| formula | space group | functional | remark | bulk/shear modulus ratio | compressional wave velocity [km/s] | vt [km/s] | average acoustic velocity [km/s] | ΘD [K] | minimum lattice contribution to the thermal conductivity [W/m-K] |
|---|---|---|---|---|---|---|---|---|---|
| Mg₂PtAu | P4/mmm | r2SCAN | metallic, and in good metals electrons carry most of the heat | 3.55 | 3.69 | 1.67 | 1.88 | 220 | 0.60 |
| Y₂Fe₂Si₂C | C2/m | r2SCAN | metallic, and in good metals electrons carry most of the heat | 1.37 | 6.28 | 3.82 | 4.22 | 502 | 1.2 |
| tetragonal SrCuO₂ | - | r2SCAN | - | 1.67 | 6.21 | 3.58 | 3.98 | 501 | 1.3 |
| ordered Ba₀.₇₅Ca₀.₂₅Mg₂ | R3m | r2SCAN | metallic, and in good metals electrons carry most of the heat | 1.79 | 3.94 | 2.23 | 2.48 | 231 | 0.46 |
| CaTiN₂ | Pmmn | r2SCAN | - | 2.22 | 7.62 | 4.04 | 4.52 | 567 | 1.6 |
| Y₂MgRh₃ | P3̄m1 | r2SCAN | metallic, and in good metals electrons carry most of the heat | 2.47 | 4.83 | 2.48 | 2.78 | 314 | 0.79 |
| Sr2Pt4AgSi3 | P-4m2 | r2SCAN | metallic, and in good metals electrons carry most of the heat | 5.10 | 3.95 | 1.56 | 1.76 | 196 | 0.55 |
| Ba2Bi2Si4O13 | C2/c | r2SCAN | - | 1.91 | 4.52 | 2.51 | 2.80 | 342 | 0.90 |